Computed values

With r2SCAN+rVV10, we obtain for orthorhombic CuMgO₂ [Cmme, orthorhombic] a cell volume V of 149.4 Å³ and a number of atoms in the cell of 16.

With DFT (PBEsol), we obtain for tetragonal Co₃Zn₂ [P4/mmm, tetragonal] a cell volume (10 atoms) of 113.2 Å³.

Calculations on LuAlF6 [Imma] with DFT (r2SCAN) yield a unit cell volume of 590.4 Å³, a number of formula units Z of 4 and a volume per atom of 18.45 Å³.

Calculations on monoclinic Hg₃Cd₄O₆(OH)Cl [P2₁/c, monoclinic] with r2SCAN+rVV10 yield a unit cell volume of 986.9 Å³, a number of formula units Z of 4 and a volume per atom of 15.42 Å³.

Calculations on W3Mo [Fm-3m] with hybrid DFT (HSE06) yield a conventional cell volume of 252.0 Å³ and a number of atoms in the cell of 16.

With DFT (r2SCAN), we obtain for orthorhombic Ta₃Ru₅ [Pbam, orthorhombic] a unit cell volume (16 atoms) of 243.5 Å³.

With DFT (PBEsol), we obtain for trigonal Sn₂Ge₅Si₅ [P3m1, trigonal] a volume of the unit cell of 280.7 Å³ and a number of atoms in the cell of 12.

With DFT (r2SCAN), we obtain for rhombohedral Y₂O₃ [R3̄c, rhombohedral] a unit cell volume (hexagonal axes, Z = 6) of 436.8 Å³ and a volume per atom of 14.56 Å³.

Calculations on rhombohedral La₄Ti₃O₁₂ [R3̄, rhombohedral] with DFT (PBEsol) yield a unit-cell volume (hexagonal axes) of 687.4 Å³ and a number of atoms in the cell of 57.

Calculations on orthorhombic Cs₂AgI [Cmcm, orthorhombic] with r2SCAN+rVV10 yield a cell volume V of 801.9 Å³ and a number of atoms in the cell of 16.

With r2SCAN+rVV10, we obtain for orthorhombic C₁₂I₄F₆ [P2₁2₁2, orthorhombic] a unit-cell volume of 787.2 Å³ and a number of formula units Z of 2.

Calculations on Ba3Zn11 [Immm] with SG4 yield a cell volume (28 atoms) of 582.7 Å³.

Calculations on GaTiSbO6 [P-31m] with r2SCAN+rVV10 yield a volume of the unit cell (Z = 2) of 185.0 Å³.

Calculations on orthorhombic CdZnP₄ [F222, orthorhombic] with PET-OMat-S (machine-learned potential) yield a unit cell volume of 504.7 Å³ and a number of formula units Z of 4.

With DFT (r2SCAN), we obtain for tetragonal TaTiV₂Si₂ [P4mm, tetragonal] a cell volume V of 86.69 Å³ and a number of formula units Z of 1.

With MACE-MPA-0+D3(BJ) (machine-learned potential), we obtain for cubic LiZrIrSi [F4̄3m, cubic] a unit cell volume of 231.0 Å³ and a number of atoms in the cell of 16.

With r2SCAN+rVV10, we obtain for Zr2Se5 [P21/m] a volume of the unit cell (Z = 2) of 348.3 Å³.

With GFN1-xTB (tight binding), we obtain for orthorhombic Al₃As₂P [Cmc2₁, orthorhombic] a unit-cell volume of 515.8 Å³, a number of atoms in the cell of 24 and a volume per atom of 21.49 Å³.

Calculations on tetragonal CeAgSb₂ [P4/nmm, tetragonal] with DFT (PBEsol) yield a unit cell volume (Z = 2) of 192.7 Å³ and a volume per atom of 24.08 Å³.

Calculations on La3Au2Sn4 [C2/m] with DFT (PBEsol) yield a cell volume of 484.8 Å³, a number of formula units Z of 2 and a volume per atom of 26.93 Å³.

Calculations on orthorhombic TiTaSiGe [Pmmm, orthorhombic] with DFT (PBE) yield a unit cell volume of 127.6 Å³, a number of atoms in the cell of 8 and a volume per atom of 15.95 Å³.

With DFT (PBEsol), we obtain for cubic TiAl [Fd3̄m, cubic] a unit cell volume of 256.0 Å³, a number of atoms in the cell of 16 and a volume per atom of 16.00 Å³.

With MACE-MPA-0 (machine-learned potential), we obtain for CuPt-ordered InGaSb2 [R3m] a conventional cell volume (hexagonal axes) of 395.6 Å³ and a number of formula units Z of 3.

Calculations on Li2CdSnPb2 [R3m] with DFT (PBE) yield a unit-cell volume (hexagonal axes, 18 atoms) of 459.1 Å³ and a volume per atom of 25.51 Å³.

Calculations on trigonal MgZnScAs₂ [P3m1, trigonal] with DFT (r2SCAN) yield a volume of the unit cell of 99.11 Å³ and a number of atoms in the cell of 5.

With DFT (PBE), we obtain for monoclinic NbAs₂ [C2/m, monoclinic] a unit-cell volume of 220.6 Å³, a number of formula units Z of 4 and a volume per atom of 18.38 Å³.

Calculations on tetragonal Cu₃NS₄ [I4̄2m, tetragonal] with DFT (r2SCAN) yield a unit cell volume (16 atoms) of 249.6 Å³.

With GAM, we obtain for ZnWN2 [P63/mmc] a unit cell volume (8 atoms) of 81.02 Å³.

Calculations on monoclinic Ni₃ZnB₂ [C2/m, monoclinic] with DFT (r2SCAN) yield a cell volume (Z = 4) of 220.3 Å³.

With MACE-MPA-0 (machine-learned potential), we obtain for cubic Mn₃FeIr₁₂ [Im3̄m, cubic] a conventional cell volume of 451.5 Å³ and a number of atoms in the cell of 32.

With DFT (PBE), we obtain for tetragonal La₂RuAlO₆ [P4/mmm, tetragonal] a unit cell volume (Z = 1) of 118.5 Å³.

With DFT (PBEsol), we obtain for rhombohedral Ba₂PdCuAl₆ [R3̄m, rhombohedral] a cell volume (hexagonal axes) of 666.4 Å³, a number of atoms in the cell of 30 and a volume per atom of 22.21 Å³.